Calculated properties

When Tl2Ba2HfNb2O10 [Cmcm] is calculated with r2SCAN, the magnetic moment is 0.00 μB/formula unit.

We ran r2SCAN0 on 2H delafossite silver aluminium oxide and found that its net magnetic moment is 0.00 μB per formula unit.

When YbAgMo2O8 [No. 82] is calculated with r2SCAN, the net magnetic moment is 1.00 μB/formula unit.

When PdCd4 [No. 229] is calculated with r2SCAN, the magnetic moment is 0.00 μB per formula unit.

When CoFe3Mo4O16 [No. 8] is calculated with r2SCAN+U (remark: the magnetic order is undecided), the net magnetic moment per formula unit is 0.00 μB.

We ran r2SCAN on Mn4N (tetramanganese nitride) [No. 221] and found that its net moment is 10.92 μB/formula unit.

We ran r2SCAN on Tl2CrCl4 [No. 139] and found that its net magnetic moment is 4.00 μB/formula unit.

When Sc3VO4Cl4 [Fmm2] is calculated with rev-vdW-DF2+U (remark: another spin order may be lower), the magnetic moment is 2.00 μB/formula unit.

We ran HSE06 on Ba2Cu2CoO2S2 [I4/mmm] (remark: other calculations of this phase find no net moment) and found that its net moment is 2.68 μB/formula unit.

We ran r2SCAN+rVV10 on NaAg2BaTe4 [No. 107] and found that its net moment is 0.00 μB per formula unit.

When Sr2CoPt3Si4 [No. 115] is calculated with PBEsol (remark: another spin order may be lower), the magnetic moment per formula unit is 0.82 μB.

When TiReSSe3 [No. 156] is calculated with LDA, the total spin moment is 0.00 μB per formula unit.